1. RbLiHfS3 (Cmcm), Li on Rb's site, in the growth that favours it most: r²SCAN with HSE06 band edges defect formation energy ΔHD,q (q = +2, EF = EV) 0.78 eV, defect formation energy ΔHD,q (q = +1, EF = EV) 0.55 eV, defect formation energy ΔHD,q (q = 0, EF = EV) 0.75 eV
2. MgZrRhAl (F4̄3m): r2SCAN average phonon frequency of the Mg atoms 279 cm^-1, average phonon frequency of the Zr atoms 183 cm^-1, average phonon frequency of the Rh atoms 134 cm^-1, average phonon frequency of the Al atoms 261 cm^-1
3. Rh₂PtIn₃ (P3̄m1): r2SCAN average Bader volume of Rh 18.1 Å^3, average Bader volume of Pt 20.6 Å^3, average Bader volume of In 14.8 Å^3
4. La3TaO7 (Cmmm), electrons: r²SCAN with spin–orbit coupling max. power factor/τ (T = 300 K) 14 ×10¹⁰ W/(m K² s), max. power factor/τ (T = 600 K) 25 ×10¹⁰ W/(m K² s), max. power factor/τ (T = 900 K) 37 ×10¹⁰ W/(m K² s)
5. double perovskite barium magnesium tungstate, Co_{Mg} center: r²SCAN with HSE06 band edges (remark: further charges may be stable) no. of unpaired e⁻ (charge +3) 2, no. of unpaired e⁻ (charge +1) 4, no. of unpaired e⁻ (charge 0) 3, no. of unpaired e⁻ (charge -1) 2
6. Cmc21 Si2N2O(110) on P42/mnm TiO2(110): r²SCAN+rVV10 work per unit area to separate the interface into two free surfaces 1.47 J m⁻², d_min (film–substrate) 1.65 Å, potential step due to the interface dipole 1.11 eV
7. Ca₂Pd₅In (I4/mmm): r2SCAN elastic constant C11 160 GPa, elastic constant C12 59.1 GPa, elastic constant C13 88.4 GPa, elastic constant C33 143 GPa, elastic constant C44 59.5 GPa, elastic constant C66 41.1 GPa
8. La₂CuGeAl₆ (P4mm): PET-OMat-S (machine-learned potential) volume 20.3 Å^3/atom
9. YRh₂As₂ (P4/nmm): r2SCAN DOS near EF (about ±0.2 eV) 0.567 states/eV per atom
10. InSe₃ (P1), hole transport: HSE06 with spin–orbit coupling Seebeck coefficient at 600 K and a carrier concentration of 1e+18 cm⁻³ 714 μV/K, Seebeck coefficient at 600 K and a carrier concentration of 1e+19 cm⁻³ 516 μV/K, Seebeck coefficient at 600 K and a carrier concentration of 1e+20 cm⁻³ 320 μV/K, Seebeck coefficient at 600 K and a carrier concentration of 1e+21 cm⁻³ 144 μV/K
11. InTe(110)/TlAsS₂(001) interface: r²SCAN+rVV10 d_min (film–substrate) 2.69 Å, potential step due to the interface dipole 0.811 eV
12. SrCrF₄ (I4/mcm): r²SCAN+rVV10 calculated Eg 2.59 eV
13. Ca₂NiRuGe₂ (P4̄m2): r2SCAN maximum ρλ over the transport axes 20.4 ×10⁻¹⁶ Ω m²
14. Hf₃NbGa₂ (Cmmm): r2SCAN maximum ρλ over the transport axes 21.3 ×10⁻¹⁶ Ω m²
15. Y₅IrSe₄ (I4/mmm): r2SCAN ħω_p (intraband, unscreened) 3.37 eV, minimum unscreened ħω_p over polarizations 1.30 eV, first (lowest) plasmon energy 15.87 eV, αs (opaque sample) 53 %, T_lum (film thickness 10 nm) 61 %, energy width ΔE of the hyperbolic window 0.00 eV
16. ethanedinitrile (Pbca), O_{N} center: the study of a defect in HSE06 (with r²SCAN+rVV10's lattice and size correction) acceptor transition level of the defect above the valence band maximum (HSE06) 5.39 eV, deepest defect level from the nearest band edge (HSE06) 2.82 eV, HSE06 donor transition level of the dopant below the conduction-band minimum 3.26 eV